Compound; Space group; System; Functional; Volume [Å³/atom]
rhombohedral CdPu3Rb4S8; R-3m; -; r²SCAN+rVV10; 27
monoclinic Cu3S3SeSi; Cm; -; r²SCAN; 18
YZrPd2; Amm2; -; r²SCAN; 20
Nb4P5; I4/m; +0.5% biaxial strain in the (001) plane; PET-OMat-S (machine-learned potential); 17
hexagonal TaW2; P6_3/mmc; -; EAM (force field); 18
SiSn; P-6m2; -; r²SCAN; 27
trigonal GaInPSb; P3m1; -; PBEsol; 27
tetragonal Se4SnTl2Zn; I-42m; -; r²SCAN; 28